Computed values

crystal  space group  functional  result
trigonal GaB2NSb2  P3m1, trigonal  SevenNet-0 (machine-learned potential)  conventional cell volume 101.5 Å³; number of formula units Z 1
cubic GdNi4Au  F-43m, cubic  r²SCAN  unit-cell volume 336.0 Å³; number of formula units Z 4
orthorhombic Pt2TeCl2  Ibam, orthorhombic  PBE  unit cell volume 581.2 Å³; number of atoms in the cell 20; volume per atom 29.06 Å³
tetragonal Ni12In3Sn  P4/mmm, tetragonal  SevenNet-l3i5 (machine-learned potential)  unit-cell volume 208.0 Å³; number of formula units Z 1
rhombohedral Hf2InN  R-3m, rhombohedral  r²SCAN  cell volume (hexagonal axes, 12 atoms) 200.0 Å³
cubic TbMgAl6  Fm-3m, cubic  r²SCAN  volume of the unit cell 585.3 Å³; number of atoms in the cell 32; volume per atom 18.29 Å³
cubic PdCu2Al  F-43m, cubic  EAM (force field)  unit cell volume (Z = 4) 222.0 Å³
trigonal EuZn2Sb2  P-3m1, trigonal  r2SCAN+rVV10  unit-cell volume (5 atoms) 129.4 Å³
monoclinic LaAuSO2  P2_1, monoclinic  r²SCAN  cell volume 203.8 Å³; number of atoms in the cell 10
hexagonal ZrNbAl  P6_3/mmc, hexagonal  TM  cell volume V 111.1 Å³; number of atoms in the cell 6
rhombohedral ScSb3Se2Te4  R3m, rhombohedral  PBE+D3(BJ)  conventional cell volume (hexagonal axes) 872.9 Å³; number of atoms in the cell 30
tetragonal V5Al  P4/mmm, tetragonal  PBEsol  volume of the conventional unit cell 79.93 Å³; number of atoms in the cell 6; volume per atom 13.32 Å³
trigonal SrSn2Te3  P-3m1, trigonal  HSE06  cell volume 205.5 Å³; number of formula units Z 1
tetragonal SrNi2Ga2  I4/mmm, tetragonal  r²SCAN  cell volume V 181.6 Å³; number of formula units Z 2
B2 NiTi  Pm-3m  LAK  volume of the unit cell (Z = 1) 27.82 Å³
Cu5Zn2Ga  I4/mmm  PBEsol  cell volume (Z = 2) 195.3 Å³
tetragonal ordered Mg0.75Zn0.25O  P4/mmm, tetragonal  r²SCAN  cell volume (8 atoms) 75.52 Å³
MnPd2PtO6  Cmmm  PBEsol  unit cell volume (Z = 2) 220.8 Å³; volume per atom 11.04 Å³
Hf2Co  I4/mcm  r²SCAN  unit-cell volume (12 atoms) 213.5 Å³
hexagonal SrCu5  P6/mmm, hexagonal  PBE  volume of the unit cell (6 atoms) 97.56 Å³; volume per atom 16.26 Å³
Zn2SiO4-II  -  PBEsol  unit cell volume 318.5 Å³; number of formula units Z 4; volume per atom 11.37 Å³
orthorhombic La2YSbP  Pmc2_1, orthorhombic  r²SCAN  unit cell volume 288.1 Å³; number of formula units Z 2; volume per atom 28.81 Å³
rhombohedral Li2PbSnBr6  R3, rhombohedral  r2SCAN+rVV10  conventional cell volume (hexagonal axes) 856.2 Å³; number of formula units Z 3; volume per atom 28.54 Å³
rhombohedral La3Cu5  R-3m, rhombohedral  r²SCAN  volume of the conventional unit cell (hexagonal axes) 1063 Å³; number of formula units Z 6
hexagonal BaAl5  P6/mmm, hexagonal  r2SCAN+rVV10  unit cell volume 129.6 Å³; number of atoms in the cell 6
HgMgS2  P63mc  LDA  cell volume 190.2 Å³; number of formula units Z 2; volume per atom 23.77 Å³
tetragonal YbIF  P4/nmm, tetragonal  PBE  unit-cell volume 165.8 Å³; number of atoms in the cell 6
trigonal Mg2Al2Se4S  P-3m1, trigonal  vdW-DF3-opt2  volume of the unit cell 203.0 Å³; number of formula units Z 1; volume per atom 22.55 Å³
tetragonal Al2B3N3P2  I-4m2, tetragonal  r²SCAN  unit-cell volume (Z = 2) 197.2 Å³
orthoferrite SmFeO3  Pnma, orthorhombic  PBE  conventional cell volume 237.2 Å³; number of formula units Z 4
HfSnS4  C2/c  r²SCAN  volume of the conventional unit cell (Z = 8) 1177 Å³
triclinic CdSnSiGeO7  P1, triclinic  PET-OMAD-S (machine-learned potential)  volume of the conventional unit cell (11 atoms) 137.4 Å³